Calculated properties

[r2SCAN+rVV10] SnTe (tin telluride) in Pnma: cell volume V = 259.0 Å³, number of formula units Z = 4
[r²SCAN] La4Al3Si in Pmm2: cell volume V = 230.6 Å³, number of atoms in the cell = 8, volume per atom = 28.83 Å³
[r²SCAN] Ta6CoGa2 in P-62m: volume of the unit cell = 147.8 Å³, number of formula units Z = 1
[r2SCAN+rVV10] Zr2WO7 in P1: volume of the conventional unit cell = 965.6 Å³, number of formula units Z = 8